MoCo₄Cu intermetallic (I422, no. 97) by DFT (PBEsol) -> unit cell volume 143.2 Å³, number of formula units Z 2
Mg3Pd2Ga9 (Immm) by r2SCAN+rVV10 -> unit cell volume (Z = 2) 471.5 Å³
MoP (Fm-3m) by MACE-MPA-0 (machine-learned potential) -> unit cell volume 118.7 Å³, number of formula units Z 4, volume per atom 14.84 Å³
Pb3O4 (Pbam) by SevenNet-l3i5 (machine-learned potential) -> unit cell volume (Z = 2) 249.2 Å³, volume per atom 17.80 Å³
Zr₂TiNi intermetallic (P4/mmm, no. 123) by DFT (PBEsol) -> unit cell volume (4 atoms) 70.20 Å³
CsNO (Amm2) by DFT-LDA -> unit cell volume 114.3 Å³, number of formula units Z 2
Hf₂Zr₄Ga₃N₃ (hafnium zirconium gallium nitride) (P1, no. 1) by r2SCAN meta-GGA -> unit cell volume (12 atoms) 190.9 Å³
CaSiSeO₆ (P312, no. 149) by HISS+SOC -> unit cell volume 96.95 Å³, number of atoms in the cell 9
Fe₂Al intermetallic (P3̄m1, no. 164) by r2SCAN meta-GGA -> unit cell volume 36.96 Å³, number of formula units Z 1
Pr₄B₄O₁₁F₂ (C2/c, no. 15) by r2SCAN meta-GGA -> unit cell volume 933.2 Å³, number of atoms in the cell 84
TaTi₂NiSi₄ (tantalum titanium nickel silicide) (Pm, no. 6) by PET-OMat-S (machine-learned potential) -> unit cell volume 114.6 Å³, number of formula units Z 1
KAgIn₂S₄ (potassium silver indium sulfide) (I4̄, no. 82) by r2SCAN+rVV10 -> unit cell volume (Z = 2) 401.9 Å³